DFT results

Formula  Space group  System  Method  Remark  Result
a-Si$_{33.33}$O$_{66.67}$  -  holes trapped by the film itself, mean value for the sites sampled  HSE06  this method missed its lab check; a learned potential made the glass; HSE06 spreads holes too much in silica  ε$_{vert}$(+2→+1) − E$_{VBM}$ 4.52 eV; vertical transition level (+2 → +1), depth below the conduction band minimum 2.96 eV
Fe(N$_2$H$_4$)(PO$_4$)  Pccn  -  r²SCAN  -  ΔE$_{hull}$ 92 meV/atom; E$_{coh}$ 4.36 eV atom⁻¹; crystal density 2.87 g/cm^3
C8H18Cd2Cl4N2O6  P21/c  -  r²SCAN+rVV10  -  rigidity modulus 9.7 GPa; elastic modulus 25.6 GPa; Poisson ratio 0.33; crystal density 2.42 g/cm^3; B 22.0 GPa; universal elastic anisotropy (A$_U$) 3.7
amorphous 60Al$_2$O$_3$-40SrO (mol%)  -  -  r²SCAN+rVV10  a learned potential made the glass  electronic dielectric constant 2.77; ε$_{static}$ 9.33